Formula & Space group & Theory & Remark & Result \\
\hline
Ba3SrCa3 & P6/mmm & r2SCAN & - & magnetic moment per formula unit 0.13 μB \\
Co1 Mn1 Ni1 Pt1 & #2 & PBEsol & another spin order may be lower & net magnetic moment 4.41 μB per formula unit \\
Bi2 Mn2 Pd1 & #186 & r2SCAN & - & magnetic moment 8.31 μB/formula unit \\
Co11NiZn4C2 & I4mm & optPBE-vdW & another spin order may be lower & net magnetic moment 10.66 μB per formula unit \\
Y2FeRh5B2 & P4/mbm & r2SCAN & - & net moment 4.61 μB/formula unit \\
LiCuNb2O6 & R3 & r²SCAN+rVV10 & - & total magnetic moment 0.00 μB/formula unit \\
Co1 Cr1 Li2 P2 & #115 & PBE & another spin order may be lower & magnetic moment 1.67 μB per formula unit \\
Au8 Mn1 Sc2 Ti1 & #139 & r2SCAN & another spin order may be lower & net moment 4.62 μB/formula unit \\
K1 S1 Se1 Ti1 & #25 & r2SCAN & another spin order may be lower & total spin moment per formula unit 1.0 μB \\
Au3 Pt1 & #123 & r2SCAN & - & net magnetic moment 0.00 μB/formula unit \\
Ir1 Ni3 O6 & #146 & r²SCAN+U & - & total magnetic moment per formula unit 3.0 μB \\
Au4 Mn1 Zn3 & #139 & WC & - & magnetic moment per formula unit 4.00 μB \\